Computed values

Q: What does DFT-HSE06 give for triclinic AgAuTl<sub>2</sub>Te<sub>8</sub> (P-1)?
A: The calculated energy gap is 0.00 eV.

Q: What does DFT-HSE06 give for hexagonal RbAuS (P-6m2) (on the lattice of RbAgS)?
A: The calculated energy gap is 0.00 eV.

Task: estimate the DFT-HSE06 result for tetragonal Ti<sub>3</sub>CuAl<sub>2</sub> (P4/mmm).
Answer: calculated energy gap 0.00 eV

Task: estimate the DFT-r2SCAN result for the tetragonal La<sub>3</sub>Fe<sub>2</sub>B<sub>2</sub>N<sub>3</sub> (100) surface (I4/mmm) (7.3 Å film).
Answer: calculated energy gap 0.00 eV

Task: estimate the DD-RSH-CAM result for C4H6N4O3Se2 (P-1) (at 2 GPa).
Answer: calculated energy gap 5.70 eV

Task: estimate the r2SCAN+SOC result for tetragonal TaV<sub>7</sub> (I4/mmm).
Answer: calculated energy gap 0.00 eV

Task: estimate the DFT-HSE06 result for trigonal Sr<sub>3</sub>ZnGe<sub>2</sub>O<sub>8</sub> (P-3m1).
Answer: calculated energy gap 5.15 eV

Q: What does DFT-HSE06 give for orthorhombic Ca<sub>3</sub>TeSe<sub>2</sub> (Immm)?
A: The calculated energy gap is 2.50 eV.

Task: estimate the DFT-HSE06 result for CoPt2NiSi2 (R3m) (-0.75% biaxial strain in the (0001) plane).
Answer: calculated energy gap 0.00 eV

Q: What does DFT-r2SCAN give for trigonal ScPaTiO<sub>6</sub> (P-31c)?
A: The calculated energy gap is 3.06 eV.

Task: estimate the HISS result for the hexagonal calcium nitride chloride (11-20) surface (P6<sub>3</sub>/mmc) (3.6 Å film).
Answer: calculated energy gap 2.21 eV

Task: estimate the DFT-HSE06 result for tetragonal Y<sub>4</sub>Fe<sub>4</sub>BC<sub>3</sub> (I4mm).
Answer: calculated energy gap 0.00 eV

Q: What does mBEEF give for tetragonal Li<sub>2</sub>MgSnS<sub>4</sub> (I-4)?
A: The calculated energy gap is 3.20 eV.

Task: estimate the DFT-r2SCAN result for CrRuPt2 (P4/mmm).
Answer: calculated energy gap 0.00 eV

Task: estimate the DFT-HSE06 result for La2Ru2CP2 (C2/m).
Answer: calculated energy gap 0.00 eV

Task: estimate the DFT-HSE06 result for cubic Cs<sub>2</sub>KTlCl<sub>6</sub> (Fm-3m).
Answer: calculated energy gap 3.76 eV

Task: estimate the r2SCAN+rVV10 result for triclinic YAl<sub>3</sub>Se<sub>6</sub> (P1).
Answer: calculated energy gap 1.57 eV

Q: What does DFT-HSE06 give for monoclinic iron monosilicide (C2/m)?
A: The calculated energy gap is 0.00 eV.
Experiment gives FeSi (cubic) a band gap of 0.06 eV (approximate, at or below 100 K; gap disappears on warming).

Q: What does HSE06+D3 give for orthorhombic iridium sesquisulfide (Pbcn)?
A: The calculated energy gap is 1.87 eV.

Task: estimate the DFT-HSE06 result for Cs2LaCeSe4 (P-3m1).
Answer: calculated energy gap 2.97 eV

Task: estimate the DFT-HSE06 result for K2NaInI4 (P2/m).
Answer: calculated energy gap 3.41 eV

Task: estimate the r2SCAN+rVV10 result for NaCa2Y2AsS4 (C2/m).
Answer: calculated energy gap 0.79 eV

Task: estimate the DFT-PBEsol result for FePt5 (Cmmm) (spins alternating (010) planes).
Answer: calculated energy gap 0.00 eV

Q: What does HISS give for tetragonal In<sub>4</sub>BiTe<sub>3</sub> (I4/mmm)?
A: The calculated energy gap is 0.00 eV.